We ran r2SCAN on orthorhombic ZrHf4N6 [Cmcm] and found that its Hf 5d projected DOS at the Fermi level (states/eV per Hf atom) is 0.41, its Zr 4d projected DOS at the Fermi level (states/eV per Zr atom) is 0.32 and its N 2p projected DOS at the Fermi level (states/eV per N atom) is 0.082.
We ran r2SCAN+rVV10 on CsCl-type uranium antimonide and found that its U 6d projected DOS at the Fermi level (states/eV per U atom) is 0.069, its U 5f projected DOS at the Fermi level (states/eV per U atom) is 0.33, its Sb 5s projected DOS at the Fermi level (states/eV per Sb atom) is 0.001 and its Sb 5p projected DOS at the Fermi level (states/eV per Sb atom) is 0.065.